* K3S3SbSe in R3c: r²SCAN+rVV10 heat of formation -1.07 eV per atom
* AuSiP in R3m: r2SCAN (remark: signs depend on the cell's orientation) second harmonic generation (SHG) coefficient d33 -47.9 pm/V, second harmonic generation (SHG) coefficient d31 -1.46 pm/V, second harmonic generation (SHG) coefficient d22 1.00 pm/V